DFT results

CdZn4Se2Te3 (R3m) by Stillinger-Weber (force field) => cell volume (hexagonal axes) 808.1 Å³, number of atoms in the cell 30, volume per atom 26.94 Å³
ZrMoGe₄ (#22) by SevenNet-l3i5 (machine-learned potential) => unit-cell volume (Z = 4) 406.6 Å³
Ti4InC2P (P-6m2) by r²SCAN => unit cell volume 110.7 Å³, number of formula units Z 1
C₃₀H₂₄CoN₈O₁₀ (#2) by r²SCAN+rVV10 => cell volume 678.9 Å³, number of atoms in the cell 73
W3C2 (R-3c) by MACE-MPA-0 (machine-learned potential) => conventional cell volume (hexagonal axes, 30 atoms) 354.5 Å³
SnIr₂O₇ (#14) by r²SCAN+rVV10 => cell volume V (80 atoms) 876.0 Å³, volume per atom 10.95 Å³
Si₃CGe₂ (#156) by GGA-PBEsol => cell volume 104.8 Å³, number of formula units Z 1, volume per atom 17.46 Å³
YInN₂ (#115) by GGA-PBEsol => cell volume V 66.59 Å³, number of atoms in the cell 4
rutile TiO₂ (#136) by r²SCAN+rVV10 => volume of the unit cell 62.31 Å³, number of formula units Z 2, volume per atom 10.38 Å³
Sn3GeSi2 (I-4m2) by GGA-PBEsol (remark: doubtful: it relaxed to a cell whose proportions differ from the given one's by over 8%) => unit cell volume 329.2 Å³, number of formula units Z 2
SrScZrN₃ (#15) by r²SCAN => cell volume V (Z = 4) 361.7 Å³
BaAlGeH (#156) by PET-MAD-S 1.6+D3(BJ) (machine-learned potential) => unit-cell volume 84.55 Å³, number of atoms in the cell 4